Simulation summary

Within DFT (r2SCAN), Nb2Rh5Si [Pbam] is found to have an E_hull of 45 meV atom⁻¹, an atomization energy per atom of 6.25 eV/atom, a D(E_F) of 0.77 per eV per atom, a Sommerfeld constant without mass enhancement of 14.56 mJ/(mol K²) and a ρ of 10.51 g/cm^3. SrPd4P2 [No. 65] was studied in DFT (r2SCAN), where its E_hull equals 57 meV atom⁻¹, its atomization energy per atom equals 4.32 eV/atom, its D(E_F) equals 0.44 per eV per atom, its Sommerfeld constant without mass enhancement equals 7.35 mJ/(mol K²) and its ρ equals 8.10 g/cm^3.